Simulation summary

Formula; Symmetry; Functional; Result
MoRh2Pt6 intermetallic; P42/mnm; r²SCAN; resistivity times mean free path along worst axis 10.3 ×10⁻¹⁶ Ω m²
Sr8Ga2Ge; C2/m; r²SCAN; "resistivity times mean free path along worst axis 86.1 ×10⁻¹⁶ Ω m²; spin polarisation of current 81 %"